Calculated properties

Calculations on ZnRh₂La₂ [C2/c] with r2SCAN meta-GGA yield a K0 of 86 GPa. Calculations on Pt₄MoSe₁₀ [C2/m] with r²SCAN+rVV10 yield a D_calc of 8.552 g/cm^3, an average nearest-neighbor distance of 2.522 angstrom, a cell parameter a of 12.61 angstrom, a unit-cell edge length b of 3.705 angstrom, a c of 14.01 angstrom and a lattice parameter β (conventional cell) of 98.51 degrees. Calculations on tetragonal YLiO₂ with r²SCAN+D3(BJ)-ATM (remark: doubtful) yield a hole effective mass mh* harmonically averaged over directions of 0.925 m0. With TASK, we obtain for α-Ga₄GeO₈ a calculated difference between the minimum direct gap and the fundamental gap with the TASK functional of 0.01 eV. With r²SCAN+rVV10, we obtain for Ba₂SiSe₃S [P2₁/m] a me* along b of 0.55 m0, an electron effective mass me* along the c direction of 0.77 m0 and an electron effective mass perpendicular to the bc plane of 2.8 m0. With r²SCAN+SOC, we obtain for Ga₄Cd₃ZnMg₄ [P-43m] a near-Fermi-level density of states (DOS, window half-width ≈ 0.4 eV) of 0.335 states/eV per atom. Calculations on a vacant O site in GaLaSr₂O₅ [Fmmm] (8e site (0.25, 0.25, 0)) with HSE06 hybrid DFT (remark: further charges may be stable) yield a (+/2+) CTL above the VBM of 3.50 eV, a (+/2+) CTL below the CBM of 1.49 eV, a (0/+) CTL above the VBM of 4.35 eV and a (0/+) CTL below the CBM of 0.64 eV. Calculations on Ge₄H₆Cl₁₀Si₄ [P-1] with DFT-LDA (remark: doubtful) yield a hole effective mass mh* harmonically averaged over directions of 2.471 m0. Calculations on electrons in ZnScRhO4 [Imma] with r²SCAN with spin–orbit coupling yield a max. power factor/τ (Seebeck magnitude ≥ 100 μV/K, T = 300 K) of 3.2 ×10¹⁰ W/(m K² s) and a max. power factor/τ (Seebeck magnitude ≥ 100 μV/K, T = 600 K) of 29 ×10¹⁰ W/(m K² s). With r2SCAN meta-GGA, we obtain for Cu₅Pd₆W [Cmmm] a 5d-projected local density of states at the Fermi level per eV per tungsten atom of 1.51, a 4d-projected local density of states at the Fermi level per eV per palladium atom of 0.28 and a 3d-projected local density of states at the Fermi level per eV per copper atom of 0.17. With r2SCAN meta-GGA, we obtain for Ga₄Zn₇La₃ [C2/m] a real relative permittivity (n² − k²) at 633 nm of -5.0 and an imaginary part of the dielectric function at 633 nm of 29. With r2SCAN meta-GGA, we obtain for La4VOSe6 [P63mc] (remark: without LO-TO splitting) a highest-frequency Γ mode without LO–TO splitting of 342 cm^-1.